DFT results

r2SCAN meta-GGA predicts that cubic Laves phase LuCo2 in Fd-3m has a color coordinate L* of 81, a CIELAB red-green coordinate a* of -5, a yellowness (b*) of 1 and a C* value in CIELAB color space of 5. r2SCAN meta-GGA predicts that TiPd₃Al in Cmcm has a color coordinate L* of 75, a CIELAB red-green coordinate a* of 3, a yellowness (b*) of 1 and a C* value in CIELAB color space of 3. r2SCAN meta-GGA predicts that YMgIrPd in F4̄3m has a color coordinate L* of 82, a CIELAB red-green coordinate a* of 0.00, a yellowness (b*) of 10 and a C* value in CIELAB color space of 10. r2SCAN meta-GGA gives CoZnIn in Pmmm a color coordinate L* of 79, a CIELAB red-green coordinate a* of 0.00, a yellowness (b*) of 5 and a C* value in CIELAB color space of 5. r2SCAN meta-GGA predicts that MgAg₄Zn₄ in I4/mmm has a color coordinate L* of 90, a CIELAB red-green coordinate a* of 2, a yellowness (b*) of 5 and a C* value in CIELAB color space of 5. r2SCAN meta-GGA gives CaIrPtGe₂ in I4̄m2 a color coordinate L* of 75, a CIELAB red-green coordinate a* of 3, a yellowness (b*) of 6 and a C* value in CIELAB color space of 6. r2SCAN meta-GGA gives FeCoGa₂ in I4/mmm a color coordinate L* of 75, a CIELAB red-green coordinate a* of 2, a yellowness (b*) of 3 and a C* value in CIELAB color space of 4. r2SCAN meta-GGA gives Sr₄Cu in Pm3̄m a color coordinate L* of 87, a CIELAB red-green coordinate a* of -7, a yellowness (b*) of 18 and a C* value in CIELAB color space of 19. r2SCAN meta-GGA predicts that hexagonal BaVSe3 in P63/mmc has a color coordinate L* of 58, a CIELAB red-green coordinate a* of -5, a yellowness (b*) of -4 and a C* value in CIELAB color space of 6.